NbNiAs [Pnma, no. 62] was studied in r2SCAN meta-GGA, where its main component Vzz of the EFG tensor at Nb equals 3.05 ×10²¹ V/m², its asymmetry parameter of the electric field gradient at Nb equals 0.56, its unsigned quadrupole coupling constant (QCC) of Nb equals 23.6 MHz, its Nb NQR frequency ν_NQR (highest line) equals 3.83 MHz, its main component Vzz of the EFG tensor at Ni equals 1.44 ×10²¹ V/m² and its asymmetry parameter of the electric field gradient at Ni equals 0.36.
Within r2SCAN meta-GGA, Hf2CuAl3 [Cm] is found to have a main component Vzz of the EFG tensor at Cu of 1.09 ×10²¹ V/m², an asymmetry parameter of the electric field gradient at Cu of 0.88, an unsigned quadrupole coupling constant (QCC) of Cu of 5.78 MHz and a Cu NQR frequency ν_NQR (highest line) of 3.24 MHz.